tetragonal Mn2CuCoSe4 (space group P-42m) by GGA-PBEsol (remark: doubtful; another spin order may be lower) => total magnetization 6.00 μB per formula unit
tetragonal LaNiGe3 (space group I4mm) by r2SCAN meta-GGA => net magnetic moment 0.00 μB per formula unit
rhombohedral NiAg2Mn2O6 (space group R-3) by GGA-PBEsol (remark: not the ground state) => total magnetic moment per formula unit 8.00 μB
LuRuGa3 (space group Pm-3m) by r2SCAN meta-GGA => total magnetic moment 0.00 μB/formula unit
rhombohedral LiPaO3 (space group R-3c) by r2SCAN meta-GGA => magnetic moment 0.00 μB per formula unit
Ag3CrGe12Te16 (space group R3m) by r2SCAN meta-GGA (remark: the magnetic order is undecided) => total magnetic moment per formula unit 0.00 μB
tetragonal TiMoC2 (space group I41/amd) by r2SCAN meta-GGA => magnetic moment 0.00 μB per formula unit
rhombohedral CoNi2Be2Si2 (space group R-3m) by GGA-PBEsol => total spin moment 0.00 μB per formula unit
monoclinic Na3Co3TeO8 (space group C2/m) by PBE+U (remark: another spin order may be lower) => magnetic moment 2.00 μB/formula unit
FeSi2 (space group Cmce) by r²SCAN+D3 => total magnetization 0.00 μB per formula unit
rhombohedral CsLuO2 (space group R-3m) by r²SCAN+rVV10 => net magnetic moment 0.00 μB/formula unit
orthorhombic titanium oxybromide (space group Pmmn) by HSE06 hybrid DFT (remark: in its own antiferromagnetic order) => magnetic moment 0.00 μB per formula unit
matlockite-type neodymium oxychloride by DFT-LDA (remark: 4f moments left out) => net moment 0.00 μB/formula unit
tetragonal Mn3Ge5As6 (space group I-4) by GGA-PBE => magnetic moment 0.00 μB/formula unit
monoclinic K4BN2Cl (space group P21) by r2SCAN meta-GGA => magnetic moment 0.00 μB/formula unit
orthorhombic lithium metasilicate (space group Cmc21) by r²SCAN+rVV10 => magnetic moment per formula unit 0.00 μB
hexagonal SrCo3AlGa (space group P63/mmc) by GGA-PBEsol (remark: another spin order may be lower) => total spin moment per formula unit 2.17 μB
As4Te3S3 (space group P21/m) by r²SCAN+rVV10 => magnetic moment 0.00 μB/formula unit
SrCa(CO3)2 (space group Pmc21) by r2SCAN meta-GGA => total spin moment per formula unit 0.00 μB
calcium metagermanate perovskite (space group Pnma) by r²SCAN+rVV10 => magnetic moment per formula unit 0.00 μB
orthorhombic LuCoAl (space group Amm2) by GGA-PBE => total magnetization 0.28 μB per formula unit
hexagonal LiSrSb (space group P-62m) by DFT-LDA => total magnetic moment 0.00 μB/formula unit
tetragonal Th2Pd2Sn (space group P4/mbm) by DFT-LDA => magnetic moment 0.00 μB/formula unit
orthorhombic Sr2AuGe3 (space group Fmmm) by r2SCAN meta-GGA => total magnetization per formula unit 0.00 μ_B